DFT results

orthorhombic intermetallic MoPd (space group Pmma) by MEAM (force field) (remark: doubtful: it relaxed to a cell whose proportions differ from the given one's by over 8%) => conventional cell volume (4 atoms) 60.16 Å³
trigonal ordered In0.5Ga0.5Te (space group P3m1) by r²SCAN+D3(BJ) => volume of the conventional unit cell (16 atoms) 530.2 Å³
tetragonal intermetallic TiNbRu2 (space group P4/mmm) by DFT (PBEsol) => unit cell volume 58.94 Å³, number of atoms in the cell 4
cubic TiOs2Si (titanium osmium silicide) (space group Fm-3m) by PET-MAD-S 1.6 (machine-learned potential) => unit-cell volume (16 atoms) 216.6 Å³
LuMgNO (space group P4/mmm) by DFT (PBEsol) => cell volume V (4 atoms) 47.01 Å³, volume per atom 11.75 Å³
CsY3Ru8Ge4Si2As2 (space group P4/mmm) by DFT (r2SCAN) => cell volume V 383.2 Å³, number of atoms in the cell 20
trigonal ordered Ga0.5Al0.5P (space group P3m1) by PET-MAD-S 1.6+D3(BJ) (machine-learned potential) => cell volume 80.57 Å³, number of atoms in the cell 4
orthorhombic Cu3Cl2Br (space group Immm) by DFT (PBE) => cell volume (Z = 2) 214.8 Å³